MnCrO4 (manganese(II) chromate) (Cmmm, no. 65) | r2SCAN meta-GGA | theoretical band gap: 0.00 eV
KLiPRb (P-3m1, no. 164) | HSE06 hybrid DFT | theoretical direct band gap: 1.21 eV
Ba4ORbSb3 (I4/mcm, no. 140) | r2SCAN+rVV10 | theoretical direct band gap: 1.28 eV
In2Na3O6Y (C2/m, no. 12) | an optimally tuned hybrid (PBE-based) | tuned percentage of short-range HF exchange: 24.0 % | spatial spread of the Wannier orbital on which the hybrid functional is tuned: 3.46 Å²
Al3InSb4 (P-43m, no. 215) | DFT (PBEsol) | directionally averaged hole effective mass (harmonic mean): 0.146 m₀ | G_H: 26.34 GPa | VRH-averaged elastic modulus E: 67.40 GPa | highest Γ-point phonon frequency of the simulation cell: 319.9 cm^-1 | mixing enthalpy with respect to F-43m AlSb and F-43m InSb: 5.542 meV atom⁻¹ | Poisson's ratio (Hill): 0.280
Ag2GeTe3 (Cc, no. 9) | r2SCAN+rVV10 | ρ: 6.09 g/cm³ | decomposition energy ΔE_d (compound minus competing phases): 13 meV atom⁻¹ | cohesive energy (E_coh): 3.04 eV/atom
Si2N2O (Cmc21), at 3 GPa | DFT (PBEsol) | lowest zone-centre optic mode frequency (negative when imaginary): 189.3 cm^-1 | average κ_L at room temperature: 76.33 W/(m K) | isotropic average of the lattice thermal conductivity tensor at room temperature in the absence of isotopic disorder: 77.43 W/(m K)
B2NbScSn (Amm2, no. 38) | r2SCAN meta-GGA | ρ: 6.27 g/cm³ | cohesive energy (E_coh): 5.77 eV/atom | N(E_F): 0.50 per eV per atom
MnO2 (manganese(IV) oxide) (P2/m, no. 10), transition: Curie | r2SCAN+U fit to orders, Monte Carlo | Curie temperature from energy mapping: 90 K
ZrNi4P2 (P42/mnm) | r2SCAN meta-GGA | net magnetic moment μ: 0.00 μ_B/atom
ZrAs2O7 (zirconium pyroarsenate) (P2_12_12_1, no. 19) | r2SCAN meta-GGA | enthalpy of formation: -2.02 eV/atom
Mg3GaAlO6 (R3m), N substituting for O (site 4 of 6), 1 in 24 | DFT (PBE) | lattice parameter along the a axis: 3.215 Å | unit-cell edge length c: 41.35 Å | doped-site bond distance d_avg, averaged over the 3 nearest neighbours: 1.858 Å | change in average atomic volume: 0.425 %